{"formula": "Pm-3m TlCl(100) on P63mc ZnO(11-20)", "xc": "r2SCAN+rVV10 with HSE06 band edges", "valence band offset (TlCl relative to ZnO) [eV]": 1.20, "conduction band offset (TlCl relative to ZnO) [eV]": 0.948}
{"formula": "cubic RbCl(100)/tetragonal BaS3(001) heterostructure", "xc": "r2SCAN+rVV10 with HSE06 band edges", "valence band offset (RbCl relative to BaS3) [eV]": -1.02, "conduction band offset (RbCl relative to BaS3) [eV]": 2.82}
{"formula": "orthorhombic HfGeTe4(010)/cubic CaF2(110) heterostructure", "xc": "r2SCAN+rVV10 with HSE06 band edges", "valence band offset (HfGeTe4 relative to CaF2) [eV]": 4.54, "conduction band offset (HfGeTe4 relative to CaF2) [eV]": -4.31}
{"formula": "P42/mnm GeO2(100) on C2/m As2Te3(001)", "xc": "r2SCAN+rVV10 with HSE06 band edges", "valence band offset (GeO2 relative to As2Te3) [eV]": -4.20, "conduction band offset (GeO2 relative to As2Te3) [eV]": -1.12}
{"formula": "rhombohedral KSmS2(10-14)/rhombohedral LiRhO2(10-14) heterostructure", "xc": "r2SCAN+rVV10 with HSE06 band edges", "remark": "4f levels left out", "valence band offset (KSmS2 relative to LiRhO2) [eV]": -0.17, "conduction band offset (KSmS2 relative to LiRhO2) [eV]": -0.46}
{"formula": "rhombohedral RbIO3(11-20)/cubic C(110) heterostructure", "xc": "r2SCAN+rVV10 with HSE06 band edges", "valence band offset (RbIO3 relative to C) [eV]": 0.0424, "conduction band offset (RbIO3 relative to C) [eV]": -1.67}
{"formula": "cubic GaP(110)/cubic Ge(110) heterostructure", "xc": "r2SCAN+rVV10 with HSE06 band edges", "valence band offset (GaP relative to Ge) [eV]": -1.11, "conduction band offset (GaP relative to Ge) [eV]": 0.428, "lab value": "the interface of Ge with GaP: valence band offset 0.8 eV (in size, photoemission), conduction band offset 0.77 eV (GaP's edge is the higher, (110) face, amorphous Ge on GaP(110), photoemission)"}
{"formula": "P-31m SrSb2O6(11-20) on Pnma GeS(100)", "xc": "r2SCAN+rVV10 with HSE06 band edges", "valence band offset (SrSb2O6 relative to GeS) [eV]": -3.45, "conduction band offset (SrSb2O6 relative to GeS) [eV]": -0.28}